Simulation summary

When zinc-blende InP (F-43m) is calculated with r2SCAN+rVV10, the bulk modulus is 71 GPa. Experiment gives it a bulk modulus of 71 GPa (cubic). We ran PBEsol on Ca2Rh3Pt (No. 166) (under 2.5 GPa) and found that its density of states within about 0.2 eV of the Fermi level is 0.798 states/eV per atom.